First-principles data

At the r2SCANh level, GeV3O9 in P4/ncc shows a magnetic moment of 0.00 μB per formula unit.
According to r2SCAN+rVV10, KLiHgS₂ in I-4m2 has a total spin moment of 0.00 μB/formula unit.
At the r2SCAN+U level, Mn₄B₆O₁₃ in I-43m shows a net magnetic moment of 0.00 μB per formula unit.
According to HSE, Ca₃Ga₂Ge₂SiO₁₂ in I4₁/acd has a total spin moment of 0.00 μB per formula unit.